First-principles data

| Compound | Space group | Method | Largest energy harvesting figure of merit e31,f²/ε [GPa] |
|---|---|---|---|
| Rb2Al2Si3O10 | Fdd2 | r2SCAN meta-GGA | 1.7 |